Calculated properties

Within r2SCAN, BaCa3Ge2 (Pmc21) is found to have a hole effective mass along the a axis of 0.34 mₑ, a hole effective mass along c of 1.1 mₑ and an effective mass of holes in the b direction of 26 mₑ.
Within r2SCAN, HgYTlF6 (P312) is found to have an ab-plane hole mass of 2.0 mₑ and a hole effective mass along c of 2.2 mₑ.
CoCu2Ba2O2S2 (I4/mmm) was studied in r2SCAN, where its ab-plane hole mass equals 1.0 mₑ and its hole effective mass along c equals 26 mₑ.
Li2Ni3P4O14 (P2_1/c) was studied in r2SCAN+U, where its valence-band hole effective mass at an angle of 12° to c equals 15 mₑ, its effective mass of holes in the b direction equals 17 mₑ and its valence-band hole effective mass at an angle of 12° to the reciprocal axis a* equals 42 mₑ.
SnCo2RbCl8 (R-3) was studied in r2SCAN+U+rVV10, where its ab-plane hole mass equals 5.2 mₑ.
Within r2SCAN, Zn3PrP3 (P6_3/mmc) is found to have an ab-plane hole mass of 0.37 mₑ and a hole effective mass along c of 0.69 mₑ.
ThAuCsSe3 (Cmcm) was studied in r2SCAN+rVV10, where its hole effective mass along the a axis equals 0.36 mₑ, its hole effective mass along c equals 1.4 mₑ and its effective mass of holes in the b direction equals 50 mₑ.
ordered BaTe0.8Se0.2 (Immm) was studied in r2SCAN+rVV10, where its effective mass of holes in the b direction equals 0.59 mₑ, its hole effective mass along the a axis equals 0.72 mₑ and its hole effective mass along c equals 0.88 mₑ.